Simulation summary

SrTiIrO₆ [P312] / r²SCAN / shear modulus 43.6 GPa / Young's modulus 115 GPa / Poisson ratio 0.32 / density 5.68 g/cm³ / hydrostatic bulk modulus 96.1 GPa / universal anisotropy index 1.1
Ba3CeRe2N8 [P-3m1] / r²SCAN / shear modulus 43.9 GPa / Young's modulus 113 GPa / Poisson ratio 0.28 / density 6.82 g/cm³ / hydrostatic bulk modulus 85.4 GPa / universal anisotropy index 0.70
AmMoO₄ [C2/c] / r2SCAN+U / shear modulus 60.6 GPa / Young's modulus 158 GPa / Poisson ratio 0.30 / density 8.61 g/cm³ / hydrostatic bulk modulus 128 GPa / universal anisotropy index 0.19
Ta₄MoC₄ [I4/m] / r²SCAN / shear modulus 195 GPa / Young's modulus 479 GPa / Poisson ratio 0.23 / density 13.5 g/cm³ / hydrostatic bulk modulus 292 GPa / universal anisotropy index 0.26
Cr₅Rh₆As [Immm] / r²SCAN / shear modulus 101 GPa / Young's modulus 258 GPa / Poisson ratio 0.28 / density 9.64 g/cm³ / hydrostatic bulk modulus 194 GPa / universal anisotropy index 0.82
Zn₂TeSe [P3m1] / r2SCAN+rVV10 / shear modulus 26.3 GPa / Young's modulus 68.5 GPa / Poisson ratio 0.30 / density 5.54 g/cm³ / hydrostatic bulk modulus 58.2 GPa / universal anisotropy index 0.26
Gd₂OSeF₂ [P6₃/m] / r²SCAN / shear modulus 50.7 GPa / Young's modulus 129 GPa / Poisson ratio 0.27 / density 7.44 g/cm³ / hydrostatic bulk modulus 92.6 GPa / universal anisotropy index 0.08
Zr₂Ni₉Sn [P4/mmm] / r²SCAN / shear modulus 90.9 GPa / Young's modulus 235 GPa / Poisson ratio 0.29 / density 9.02 g/cm³ / hydrostatic bulk modulus 187 GPa / universal anisotropy index 0.27